MoRhCu (space group Imm2); PET-OMat-S (machine-learned potential); volume of the conventional unit cell: 82.99 Å³; number of atoms in the cell: 6; volume per atom: 13.83 Å³
IrNiGe₄ (space group P4/mmm); MACE-MPA-0 (machine-learned potential); cell volume (Z = 1): 101.1 Å³
L21 ZrRu₂Sn; DFT-LDA; unit cell volume: 255.0 Å³; number of formula units Z: 4
WPd₇Pt (space group Imm2); PET-OMat-S (machine-learned potential); unit cell volume: 274.5 Å³; number of atoms in the cell: 18; volume per atom: 15.25 Å³
Ir₄CoAl₅ (space group P4/mmm); GGA-PBEsol; unit cell volume (10 atoms): 129.7 Å³; volume per atom: 12.97 Å³
Rh2NiCuAl4 (space group Amm2); r2SCAN+rVV10; unit cell volume (Z = 2): 204.1 Å³; volume per atom: 12.76 Å³
WTiCSi (space group Pmm2); r²SCAN; unit cell volume: 52.91 Å³; number of formula units Z: 1
V2CrCu (space group P4/mmm); MS-B86bl; volume of the unit cell (4 atoms): 49.42 Å³
NiTa₂O₆ (nickel tantalate) (space group P4₂/mnm); GGA-PBEsol; unit cell volume (Z = 2): 201.0 Å³
LaYNi (space group P2₁/m); r²SCAN; conventional cell volume: 161.5 Å³; number of formula units Z: 2
GaSbSeTe₂ (space group Imm2); GGA-PBEsol; unit-cell volume: 530.4 Å³; number of atoms in the cell: 20
CuAuO₂ (space group R-3m); r²SCAN; conventional cell volume (hexagonal axes, 12 atoms): 141.1 Å³
MgZnAl₂ (space group Cmcm); GGA-PBEsol; unit cell volume: 278.7 Å³; number of formula units Z: 4; volume per atom: 17.42 Å³
cubic hafnia; MACE-MPA-0 (machine-learned potential); unit cell volume: 130.5 Å³; number of atoms in the cell: 12
CdGeO2 (space group P4mm); r2SCAN+rVV10; cell volume (Z = 1): 54.95 Å³; volume per atom: 13.74 Å³
Cd₇Ag (space group Fm-3m); vdW-DF-C09; conventional cell volume (Z = 4): 637.6 Å³; volume per atom: 19.92 Å³
NaAgTe (space group Pnma); r2SCAN+rVV10; unit cell volume: 296.0 Å³; number of atoms in the cell: 12
Li₂SrSb₂ (space group P4/nmm); r2SCAN+rVV10; unit-cell volume (10 atoms): 246.2 Å³
Cu₅Se₃ (space group I4/mmm); r2SCAN+rVV10; cell volume V (16 atoms): 270.2 Å³
ScInN₂ (space group R3m); GGA-PBEsol; unit-cell volume (hexagonal axes): 177.5 Å³; number of formula units Z: 3
KTl₂InF₄ (space group Pm); PBEsol+D3; cell volume: 156.0 Å³; number of atoms in the cell: 8
Cs₃TbEr₂S₆ (space group C2/m); r2SCAN+rVV10; unit cell volume: 677.8 Å³; number of formula units Z: 2; volume per atom: 28.24 Å³
MnAg8Cu2 (space group C2/m); GGA-PBEsol; cell volume (22 atoms): 341.9 Å³; volume per atom: 15.54 Å³
Ti6AgTe2 (space group P-62m); SG4; cell volume V: 160.9 Å³; number of atoms in the cell: 9
Sr3ZnTe4 (space group P-421c); HSE; unit cell volume (Z = 2): 531.8 Å³
Pd₄In (space group Imma); MACE-MPA-0 (machine-learned potential); conventional cell volume: 331.2 Å³; number of formula units Z: 4; volume per atom: 16.56 Å³
Mg8Pd2Pt (space group Immm); r²SCAN; cell volume V: 401.5 Å³; number of atoms in the cell: 22
InSbTe₃ (space group P-1); PBE+D3(BJ); unit cell volume: 307.3 Å³; number of atoms in the cell: 10
CsRb₂LiF₄ (space group Imm2); PET-MAD-S 1.6 (machine-learned potential); unit cell volume (16 atoms): 322.4 Å³; volume per atom: 20.15 Å³
In₃AlP₄ (space group P-43m); r²SCAN; cell volume V (8 atoms): 194.4 Å³; volume per atom: 24.30 Å³
Bi2BrF7 (space group Imm2); r2SCAN+rVV10; cell volume: 299.6 Å³; number of atoms in the cell: 20
MgZr₂N (space group R-3m); GGA-PBEsol; conventional cell volume (hexagonal axes, Z = 3): 211.2 Å³; volume per atom: 17.60 Å³